crystal, symmetry, theory, magnon bandwidth [meV]
K2IrBr2Cl4, I4/mmm, DFT-r2SCAN, 150